Calculations on rhombohedral KNaAl2H8 in R-3m, #166 with DFT-r2SCAN yield a cell volume (hexagonal axes) of 489.2 Å³ and a number of formula units Z of 3.
Calculations on Mg2GeSiO6 in R3 with MACE-MPA-0 (machine-learned potential) yield a unit cell volume (hexagonal axes) of 286.5 Å³ and a number of formula units Z of 3.